Calculated properties

Formula & Space group & Functional & Result \\
\hline
ScMgIn & P63/mmc & r2SCAN & unit cell volume (Z = 2) 132.4 Å³; volume per atom 22.06 Å³ \\
W2ReS2Se4 & P3m1 & rev-vdW-DF2 & unit cell volume (9 atoms) 184.6 Å³ \\
triclinic CoO$_{7}$Ta$_{2}$ & P1, no. 1 & r²SCAN+U+rVV10 & unit cell volume 783.6 Å³; number of atoms in the cell 60; volume per atom 13.06 Å³ \\
trigonal OSc$_{6}$ & P-31m, no. 162 & optB88-vdW & unit cell volume (7 atoms) 143.3 Å³ \\
Cd5Zn5S2Se8 & Cm & PBE & unit cell volume 1033 Å³; number of atoms in the cell 40; volume per atom 25.83 Å³ \\
orthorhombic Pd$_{3}$V$_{2}$ & Cmcm, no. 63 & r2SCAN & unit cell volume 282.6 Å³; number of formula units Z 4 \\
rhombohedral B$_{4}$GdO$_{12}$Ti$_{3}$ & R32, no. 155 & r2SCAN & unit cell volume (hexagonal axes, Z = 3) 624.0 Å³ \\
ilmenite-type NiO$_{3}$Ti & - & r²SCAN0 & unit cell volume (hexagonal axes, Z = 6) 297.6 Å³ \\
monoclinic As$_{4}$B$_{2}$Ga$_{3}$Sb & Cm, no. 8 & HSE06 & unit cell volume 396.0 Å³; number of atoms in the cell 20 \\
trigonal Cr$_{2}$P$_{4}$PdRu & P-3m1, no. 164 & PBE & unit cell volume 109.8 Å³; number of formula units Z 1 \\
rhombohedral Ca$_{3}$N$_{8}$Ta$_{3}$W & R-3m, no. 166 & r2SCAN & unit cell volume (hexagonal axes) 561.1 Å³; number of atoms in the cell 45 \\
rhombohedral AuH$_{3}$Li$_{4}$ & R-3m, no. 166 & vdW-DF3-opt2 & unit cell volume (hexagonal axes) 240.0 Å³; number of formula units Z 3 \\
rhombohedral Al$_{3}$Cd$_{2}$InO$_{8}$ & R-3m, no. 166 & PET-OMat-S (machine-learned potential) & unit cell volume (hexagonal axes) 489.5 Å³; number of atoms in the cell 42 \\
tetragonal PdTiZr & P4/mmm, no. 123 & r2SCAN & unit cell volume 108.0 Å³; number of atoms in the cell 6 \\
LaNi3Al9 & R32 & r2SCAN & unit cell volume (hexagonal axes) 1287 Å³; number of formula units Z 6 \\
rhombohedral KN$_{2}$O$_{8}$Sb & R-3, no. 148 & PET-OMat-S (machine-learned potential) & unit cell volume (hexagonal axes) 443.5 Å³; number of atoms in the cell 36 \\